DFT results

crystal & symmetry & theory & remark & result \\
\hline
FeSbO2Br & P21 & r2SCAN+U+rVV10 shifted to the HSE06 gap & - & static refractive index n(0) 2.20; electronic contribution to the dielectric constant 4.85; refractive index n (λ = 589 nm) 2.28; double refraction at long wavelengths 0.118; optical birefringence at 589 nm 0.139; ν_d 20 \\
Rb3Ac2USe6 & C2/m & r2SCAN+rVV10 shifted to the HSE06 gap & - & static refractive index n(0) 2.20; electronic contribution to the dielectric constant 4.84; refractive index n (λ = 589 nm) 2.10; double refraction at long wavelengths 0.147; optical birefringence at 589 nm 0.056; optical absorption edge at 1 μm⁻¹ (direct transitions only) 1.48 eV \\
AgTcCl5 & P-1 & r2SCAN+rVV10 shifted to the HSE06 gap & - & static refractive index n(0) 2.18; electronic contribution to the dielectric constant 4.75; refractive index n (λ = 589 nm) 2.61; double refraction at long wavelengths 0.184; optical birefringence at 589 nm 0.679; optical absorption edge at 1 μm⁻¹ (direct transitions only) 2.12 eV \\
C22H30N4O6 & P-1 & r2SCAN+rVV10 shifted to the HSE06 gap & - & static refractive index n(0) 1.86; electronic contribution to the dielectric constant 3.46; refractive index n (λ = 589 nm) 2.05; double refraction at long wavelengths 0.666; optical birefringence at 589 nm 1.069; optical absorption edge at 1 μm⁻¹ (direct transitions only) 2.77 eV \\
BaLa2O4 & Pnma & r2SCAN shifted to the HSE06 gap & - & static refractive index n(0) 2.00; electronic contribution to the dielectric constant 3.99; refractive index n (λ = 589 nm) 2.04; double refraction at long wavelengths 0.028; optical birefringence at 589 nm 0.031; ν_d 35 \\
CsTaCl6 & C2/c & r2SCAN+rVV10 shifted to the HSE06 gap & - & static refractive index n(0) 1.93; electronic contribution to the dielectric constant 3.72; refractive index n (λ = 589 nm) 2.00; double refraction at long wavelengths 0.011; optical birefringence at 589 nm 0.016; ν_d 17 \\
Cs2KUBr6 & Fm-3m & r2SCAN+U shifted to the HSE06 gap & - & static refractive index n(0) 1.70; electronic contribution to the dielectric constant 2.90; refractive index n (λ = 589 nm) 1.75; optical absorption edge at 1 μm⁻¹ (direct transitions only) 2.91 eV; computed absorption onset relative to the band gap 0.23 eV; optical absorption edge at 10 μm⁻¹ (direct transitions only) 3.18 eV \\
Na2Cr2TaSe6 & C2/m & r2SCAN shifted to the HSE06 gap & - & static refractive index n(0) 3.23; electronic contribution to the dielectric constant 10.4; refractive index n (λ = 589 nm) 2.57; double refraction at long wavelengths 0.954; optical birefringence at 589 nm 1.134; optical absorption edge at 1 μm⁻¹ (direct transitions only) 0.85 eV \\
Fr2NaHoBr6 & Fm-3m & r2SCAN+rVV10 shifted to the HSE06 gap & 4f levels left out & static refractive index n(0) 1.78; electronic contribution to the dielectric constant 3.18; refractive index n (λ = 589 nm) 1.82; ν_d 34; optical absorption edge at 1 μm⁻¹ (direct transitions only) 5.75 eV; computed absorption onset relative to the band gap 0.17 eV \\
Rb2SmTmO4 & P2/m & r2SCAN shifted to the HSE06 gap & - & static refractive index n(0) 1.83; electronic contribution to the dielectric constant 3.37; refractive index n (λ = 589 nm) 1.86; double refraction at long wavelengths 0.068; optical birefringence at 589 nm 0.073; ν_d 41 \\
Ba2SnTe4 & P21/c & r2SCAN+rVV10 shifted to the HSE06 gap & - & static refractive index n(0) 2.88; electronic contribution to the dielectric constant 8.30; refractive index n (λ = 589 nm) 3.22; double refraction at long wavelengths 0.362; optical birefringence at 589 nm 0.504; optical absorption edge at 1 μm⁻¹ (direct transitions only) 1.44 eV \\
LiAcPuO6 & P312 & r2SCAN shifted to the HSE06 gap with spin–orbit coupling & - & static refractive index n(0) 2.29; electronic contribution to the dielectric constant 5.25; refractive index n (λ = 589 nm) 2.53; double refraction at long wavelengths 0.075; optical birefringence at 589 nm 0.507; optical absorption edge at 1 μm⁻¹ (direct transitions only) 1.91 eV \\